DFT results

Task: estimate the PBE+U result for spinel Mn ferrite.
Answer: unit cell volume (Z = 8) 645.1 Å³

Q: What does r2SCAN give for Mn8Rh (space group I4/mmm)?
A: The unit cell volume (Z = 2) is 262.6 Å³ and the volume per atom is 14.59 Å³.

Task: estimate the SevenNet-0 (machine-learned potential) result for La2MnCo3As4 (space group P-4m2, #115).
Answer: unit cell volume (10 atoms) 172.9 Å³

Q: What does PBEsol give for Li2TbGa (space group Fm-3m, #225)?
A: The unit cell volume is 278.6 Å³ and the number of formula units Z is 4.

Task: estimate the r²SCAN+U result for Li2NiF6 (space group P4_2/mnm, #136).
Answer: unit cell volume 177.1 Å³ and number of formula units Z 2

Task: estimate the PBEsol result for Y3CuZn3Si2 (space group P-62m, #189).
Answer: unit cell volume (9 atoms) 162.9 Å³

Q: What does SevenNet-l3i5 (machine-learned potential) give for Bi2ScFeO6 (space group R3)?
A: The unit cell volume (hexagonal axes) is 403.5 Å³ and the number of formula units Z is 3.

Q: What does r2SCAN give for LaAu2Cd8In (space group I4_1/amd, #141)?
A: The unit cell volume (Z = 4) is 1049 Å³.

Q: What does PET-MAD-S 1.6 (machine-learned potential) give for InAuP2 (space group P-4m2, #115) (remark: doubtful: it relaxed to a cell whose proportions differ from the given one's by over 8%)?
A: The unit cell volume is 91.66 Å³, the number of atoms in the cell is 4 and the volume per atom is 22.92 Å³.

Q: What does LDA give for Co6Zn2CdSi3 (space group Cmmm, #65)?
A: The unit cell volume is 264.5 Å³ and the number of atoms in the cell is 24.

Task: estimate the r2SCAN result for beta-BaCu4S3.
Answer: unit cell volume 574.7 Å³, number of atoms in the cell 32 and volume per atom 17.96 Å³

Q: What does LDA give for β-tin Ge (space group I41/amd)?
A: The unit cell volume (4 atoms) is 72.78 Å³.

Task: estimate the SevenNet-0 (machine-learned potential) result for Sn3PO4F3 (space group R3).
Answer: unit cell volume (hexagonal axes) 623.4 Å³, number of formula units Z 3 and volume per atom 18.89 Å³

Task: estimate the HISS result for InB3Sb4 (space group Cm, #8).
Answer: unit cell volume 339.9 Å³ and number of atoms in the cell 16

Task: estimate the r²SCAN+rVV10 result for lead metagermanate (space group P2_1/c, #14).
Answer: unit cell volume (Z = 4) 318.6 Å³

Q: What does PET-OMat-S (machine-learned potential) give for Y5Si (space group C2/m, #12)?
A: The unit cell volume is 362.7 Å³ and the number of atoms in the cell is 12.

Q: What does MS-B86bl give for Cu2IrHg (space group P4/mmm, #123)?
A: The unit cell volume (4 atoms) is 56.70 Å³.

Task: estimate the PBEsol result for Cu2GeSiO6 (space group R3, #146).
Answer: unit cell volume (hexagonal axes, 30 atoms) 280.1 Å³

Q: What does PBEsol give for MgZn4S4Te (space group R3m, #160)?
A: The unit cell volume (hexagonal axes) is 645.4 Å³, the number of atoms in the cell is 30 and the volume per atom is 21.51 Å³.

Q: What does HISS give for Fe3Al2Si4 (space group Cmcm, #63)?
A: The unit cell volume is 424.1 Å³ and the number of atoms in the cell is 36.

Task: estimate the r2SCAN result for BaCuTe2O7 (space group Ama2).
Answer: unit cell volume (Z = 4) 619.1 Å³

Q: What does r²SCAN+rVV10 give for Cu2HgSnTe2Se2 (space group C2)?
A: The unit cell volume (Z = 2) is 430.6 Å³.

Task: estimate the PET-OMat-S (machine-learned potential) result for Mg2Hg4S5Se (space group P3m1).
Answer: unit cell volume 315.5 Å³ and number of formula units Z 1

Task: estimate the HSEsol result for B1 yttrium mononitride.
Answer: unit cell volume (Z = 4) 114.1 Å³